First-principles data

We ran DFT (PBEsol) on hexagonal ordered In0.875Al0.125 [#187] and found that its cell volume is 197.6 Å³ and its number of atoms in the cell is 8.
When cubic La3MgMn [#221] is calculated with r²SCAN-L, the cell volume (5 atoms) is 152.2 Å³.
We ran DFT-LDA on rhombohedral AlAsIn3Sb3 [#160] and found that its cell volume (hexagonal axes, 24 atoms) is 737.4 Å³.
When orthorhombic AlGd3O6 [#36] is calculated with DFT (PBE), the cell volume is 556.0 Å³ and the number of atoms in the cell is 40.
We ran DFT (PBEsol) on tetragonal CdCoRhTa [#119] and found that its cell volume is 117.4 Å³ and its number of formula units Z is 2.
We ran PET-OMat-S (machine-learned potential) on trigonal Ni5Pt3Si4 [#156] and found that its cell volume (Z = 1) is 153.2 Å³ and its volume per atom is 12.77 Å³.
We ran DFT (r2SCAN) on orthorhombic AuCsMnTe2 [#67] (remark: not the ground state) and found that its cell volume (20 atoms) is 712.1 Å³.
We ran DFT (r2SCAN) on rhombohedral Co4Cu3HgS8 [#166] and found that its cell volume (hexagonal axes) is 795.0 Å³, its number of formula units Z is 3 and its volume per atom is 16.56 Å³.
We ran hybrid DFT (HSE06) on orthorhombic ORhZr3 [#63] and found that its cell volume (20 atoms) is 332.2 Å³.
When trigonal H6LiMnTl2 [#164] is calculated with DFT (r2SCAN), the cell volume is 128.9 Å³ and the number of atoms in the cell is 10.
We ran DFT (r2SCAN) on Ti2Sn3 [Cmce] and found that its cell volume is 837.6 Å³ and its number of formula units Z is 8.
We ran CHGNet 0.3.0 (machine-learned potential) on zinc blende gallium(III) arsenide and found that its cell volume (8 atoms) is 189.4 Å³.